DFT results

- Sn₂Si₃Ge in Cm, #8: PBE mean distance from Si to its 4 nearest neighbours 2.486 Å, mean distance from Ge to its 4 nearest neighbours 2.536 Å